DFT results

DFT (PBEsol) run on Y2AlInO6 (Cm, #8) finished: cell volume = 759.5 Å³, number of formula units Z = 6
optB88-vdW run on ScRh3B2 (P6/mmm) finished: cell volume = 76.52 Å³, number of atoms in the cell = 6
DFT (r2SCAN) run on Ba5Sb2O2 (Ima2, #46) finished: cell volume = 1269 Å³, number of atoms in the cell = 36, volume per atom = 35.24 Å³
DFT (r2SCAN) run on LuZrO3F (Pc, #7) finished: cell volume = 145.3 Å³, number of atoms in the cell = 12